According to HSE06 + spin-orbit coupling, HfGeSe (space group #129) has a undoped conductivity over relaxation time (a, 600 K) of 180 ×10¹⁸ per Ω m s, a undoped conductivity over relaxation time (a, 900 K) of 250 ×10¹⁸ per Ω m s and a undoped conductivity over relaxation time (c, 900 K) of 32 ×10¹⁸ per Ω m s.

According to HSE03, neutral Xe at an interstitial site in LaRu (space group #194) (32-atom cell) (remark: doubtful) has a density of states within about 0.4 eV of the Fermi level of 0.486 states/eV per atom.

At the r2SCAN shifted to the HSE06 gap level, Rb$_3$LaF$_6$ (space group #12) shows a refractive index at long wavelengths of 1.42, an electronic permittivity of 2.02, a refractive index at 589 nm of 1.43, a birefringence at long wavelengths of 0.005, a birefringence at 589 nm of 0.005 and a Abbe number of 86.

According to DFT (PBEsol), CaCdBi$_2$S$_4$Br$_2$ (space group #12) has a static permittivity of 32.7.

At the r2SCAN+rVV10 with HSE06 band edges level, P63/mmc MoTe2(0001) on R-3m Bi2Te2S(0001) shows a valence offset (film less substrate) of 0.04 eV.

At the r2SCAN + spin-orbit coupling level, holes in cubic double perovskite Ba$_2$YTaO$_6$ shows a Seebeck coefficient at 300 K (doping 1e+18 per cm³) of 750 μV/K, a Seebeck coefficient at 300 K (doping 1e+19 per cm³) of 552 μV/K, a Seebeck coefficient at 300 K (doping 1e+20 per cm³) of 355 μV/K and a Seebeck coefficient at 300 K (doping 1e+21 per cm³) of 168 μV/K.

At the DFT (r2SCAN) level, MgHfPtGa (space group #216) shows a volume of 17.3 Å³ per atom.

At the DFT (r2SCAN) level, LaNiIr$_2$ (space group #166) shows an interband ε2 (0.5 eV) of 77, an interband ε2 (0.75 eV) of 61, an interband ε2 (1 eV) of 58, an interband ε2 (1.25 eV) of 54, an interband ε2 (1.5 eV) of 46 and an interband ε2 (2 eV) of 31.

According to DFT (r2SCAN), Ta$_3$VFe$_2$ (space group #123) has a unscreened plasma energy of free electrons of 3.27 eV, a least unscreened plasma energy over polarisations of 2.05 eV, a lowest plasmon of 21.28 eV, a sunlight absorbed by an opaque piece of 40 %, a daylight through a 10 nm film of 16 % and a width of hyperbolic range of 0.00 eV.

Measurements on TiF3 (R-3c) find a formation enthalpy of -1435.5 kJ/mol (298.15 K). According to r2SCAN+U, TiF3 (space group Cmmm) has an energy of formation of -3.66 eV per atom.

At the DFT (r2SCAN) level, Ba$_4$YRe$_2$O$_{12}$ (space group #166) shows a site moments (Re) of 0.21 μB.

According to hybrid DFT (HSE06), a Schottky defect in KI (rock-salt) has a formation energy (far apart and fully charged) of 1.81 eV.

At the DFT (r2SCAN) level, Fe$_2$Pd$_9$Au (space group #123) shows an elastic constant (C11) of 231 GPa, an elastic constant (C12) of 157 GPa, an elastic constant (C13) of 157 GPa, an elastic constant (C33) of 233 GPa, an elastic constant (C44) of 82.7 GPa and an elastic constant (C66) of 86.2 GPa.

When TeO2 (Pbca) is measured, the bulk modulus is 51.3 GPa (orthorhombic). At the r2SCAN+rVV10 level, tellurite (TeO$_2$) shows a bulk modulus of 35 GPa.

According to hybrid DFT (HSE06), Pd2Te3 (space group R-3m) has a theoretical band gap with spin-orbit coupling of 0.00 eV.

According to r2SCAN+rVV10, a Re (0001)/Ba$_3$As$_2$O$_8$ (0001) junction, lattice match 2 (remark: this method failed a lab check: work of separation) has a work of separation of 0.622 J/m².

According to r2SCAN+rVV10, Rb3Ce2YSe6 (space group C2/m) has a theoretical least direct gap of 1.03 eV.

At the hybrid DFT (HSE06) level, a (001)-oriented surface of La$_6$CrGe$_2$S$_{14}$ (space group #1) (S-terminated, with S and La beneath, from the bulk band edges) shows a surface electron affinity of 3.58 eV.

According to hybrid DFT (HSE06), a missing Hg atom in Hg$_2$Ge$_2$AsP$_3$ (space group #5) has a transition level above valence band (-1/-2) of 0.03 eV and a transition level below conduction band (-1/-2) of 0.46 eV.

According to DFT (PBEsol), La incorporated on the Ca sublattice in Ca$_2$MnNi$_3$As$_4$ (space group #21) (1 in 6) has a density of states within about 0.4 eV of the Fermi level of 0.497 states/eV per atom, a spin polarisation near the Fermi level of -2.34 %, a net spin moment of the cell of 10.54 μB and a largest spin moment on one atom of 3.217 μB.

According to hybrid DFT (HSE06), Cu$_2$ZnSiTe$_2$S$_2$ (space group #42) (temperature: 300) has a lattice thermal conductivity in its best direction at 300 K by the Boltzmann equation in HSE06 of 5.08 W/(m K), a mean lattice thermal conductivity with one isotope of each element at 300 K by the Boltzmann equation in HSE06 of 4.33 W/(m K), a share of the heat-carrying phonons' scattering that is by four-phonon collisions at 300 K by the Boltzmann equation in HSE06 of 15.1 %, a free path beyond which half of the heat is carried at 300 K by the Boltzmann equation in HSE06 of 90.6 nm, a lattice thermal conductivity along a at 300 K by the Boltzmann equation in HSE06 of 3.99 W/(m K) and a lattice thermal conductivity along b at 300 K by the Boltzmann equation in HSE06 of 5.08 W/(m K).

According to r2SCAN+D3(BJ), Ca2ZnO3 (space group Immm) (remark: without LO-TO splitting) has a top optical phonon of 483 cm⁻¹.

At the DFT (r2SCAN) level, Sm$_2$RuGe$_2$ (space group #12) shows an electrons per atom (filled shells, Sm 5d) of 2.1, a band centre from the Fermi level (filled shells, Sm 5d) of -2.11 eV, an electrons per atom (filled shells, Ru 4d) of 7.4, a band centre from the Fermi level (filled shells, Ru 4d) of -2.20 eV, an electrons per atom (filled shells, Ge 4s) of 1.3 and a band centre from the Fermi level (filled shells, Ge 4s) of -8.76 eV.

According to DFT (r2SCAN), NbPd$_8$ (space group #139) has a wavelength (dip in reflectance) of 600 nm and a reflectance (dip in reflectance) of 62 %.